At the r2SCAN level, Sr4Pd4Si (P42/n) shows a magnitude of the Pd quadrupole coupling constant of 135 MHz, a position of the highest-frequency peak in the palladium NQR spectrum of 38.0 MHz, an EFG tensor eigenvalue V_zz for Si of 2.15 ×10²¹ V/m² and an EFG asymmetry (Si) of 0.00.

At the HSE06 with spin–orbit coupling level, n-type carriers in YAl3N4 (Cm) shows a S (600 K, doping 1e+18 cm⁻³) of -423 μV/K, a S (600 K, doping 1e+19 cm⁻³) of -231 μV/K and a S (600 K, doping 1e+20 cm⁻³) of -80 μV/K.

According to HSE06, C at the Sb position in PtSiSb (Pbca) has a (0/1-) charge transition level above the VBM of 0.00 eV and a (0/1-) charge transition level below the CBM of 0.38 eV.

At the r²SCAN, with independent particles level, CaNi4O6 (Cmcm) shows a thin-film extinction coefficient (k) at λ = 193 nm of 0.77 and an optical constant n of the film at a wavelength of 193 nm of 1.64.

At the r²SCAN+rVV10 level, P42/nmc ZrO2(001) on Pa-3 RuSe2(100) shows a separation work of 0.852 J m⁻², a shortest interatomic distance across the interface of 2.24 angstrom and an interface dipole (ID) of 0.156 eV.

At the r²SCAN+rVV10 level, Ta2O5 (C2/m) shows an E_form of -3.10 eV per atom. Experiment gives Ta2O5 (β, orthorhombic) a formation enthalpy of -2047.3 kJ/mol.

At the r2SCAN level, Pt2HfGa (P63/mmc) shows an interband imaginary permittivity ε″ at 0.5 eV of 28, an interband imaginary permittivity ε″ at 0.75 eV of 16, an interband imaginary permittivity ε″ at 1 eV of 8.1, an interband imaginary permittivity ε″ at 1.25 eV of 13, an interband imaginary permittivity ε″ at 1.5 eV of 18 and an interband imaginary permittivity ε″ at 2 eV of 11.

At the r²SCAN+rVV10 level, KHfS3 (C2/c) shows a calculated E_g^dir (with SOC) of 2.01 eV.